At the HSE06 hybrid DFT level, In3AuAl3Ge2 (P-62m) shows a conventional cell volume of 180.9 Å³ and a number of formula units Z of 1.
At the MS1 level, cubic NbPt2Al (Fm-3m) shows a conventional cell volume (Z = 4) of 251.9 Å³.
At the r2SCAN meta-GGA level, B35 FeGe shows a conventional cell volume (6 atoms) of 88.02 Å³ and a volume per atom of 14.67 Å³.
According to DFT-LDA, L21 Co2MnSi has a conventional cell volume of 167.5 Å³ and a number of atoms in the cell of 16.
According to r2SCAN meta-GGA, Nowotny–Juza LiZnN has a conventional cell volume (Z = 4) of 115.1 Å³.
At the r2SCAN+D4 level, hexagonal Nb3SeS3 (P6_3/m) shows a conventional cell volume of 284.9 Å³ and a number of atoms in the cell of 14.
At the MACE-MPA-0 (machine-learned potential) level, Ag2ZnSnS2Te2 (Ama2) shows a conventional cell volume (Z = 4) of 904.5 Å³.
According to SevenNet-0 (machine-learned potential), rhombohedral Cs2SnHgBr6 (R-3) has a conventional cell volume (hexagonal axes) of 1150 Å³ and a number of formula units Z of 3.
At the PET-OMAD-S (machine-learned potential) level, trigonal In4Ga2P3As3 (P3m1) shows a conventional cell volume of 299.9 Å³ and a number of atoms in the cell of 12.
According to DFT (PBEsol), orthorhombic Cu2HgSiSe2Te2 (Fmm2) has a conventional cell volume of 788.8 Å³, a number of atoms in the cell of 32 and a volume per atom of 24.65 Å³.
At the BEEF-vdW level, Ir3Rh (P4/mmm) shows a conventional cell volume of 58.18 Å³ and a number of formula units Z of 1.
At the PET-MAD-S 1.6 (machine-learned potential) level, tetragonal Sc3AgIn2 (P4/mmm) shows a conventional cell volume (6 atoms) of 129.5 Å³.
According to r2SCAN meta-GGA, tetragonal TaH (I-4m2) has a conventional cell volume (4 atoms) of 40.88 Å³.
According to r2SCAN+rVV10, orthorhombic Y2MnBBi (Cmm2) has a conventional cell volume of 1728 Å³ and a number of atoms in the cell of 80.
According to PET-MAD (a learned potential that was trained on r2SCAN), at its own relaxed structure and not DFT's, 2H-SnS2 (P-3m1) has a conventional cell volume of 71.43 Å³ and a number of atoms in the cell of 3.
According to SevenNet-l3i5 (machine-learned potential), orthorhombic ZnYAl4 (Immm) has a conventional cell volume of 229.4 Å³ and a number of formula units Z of 2.